DFT results

Q: What does LDA give for Cu2FeSiS4 [I-42m] (remark: not the ground state)?
A: The total magnetic moment per formula unit is 4.02 μB.

Q: What does r²SCAN give for LaY₂MnO [P4/mmm, #123]?
A: The total magnetic moment per formula unit is 0.00 μB.